MgCd4S5 (I-4, #82), vacant cadmium site (Va(Cd)) by r2SCAN+rVV10 with HSE06 band edges (remark: further charges may be stable) → unpaired electrons (charge +2) 0.00, unpaired electrons (charge 0) 0.00, unpaired electrons (charge -1) 1, unpaired electrons (charge -2) 0.00
Ag2RaSiS4 (I-42m, #121) by DFT-PBEsol → lowest optical phonon at the zone centre (negative if imaginary) 19.51 cm⁻¹, mean electronic relative permittivity 6.583, long-wavelength refractive index (mean over directions) 2.566, birefringence (extraordinary less ordinary index) -0.217
Ca2AgZnF8 (P-1, #2) by DFT-r2SCAN → mean electron mass 16.00 m_e
RbMgInBr6 (P-31c, #163) by r2SCAN+rVV10 → distance to the next valence band 0.00 eV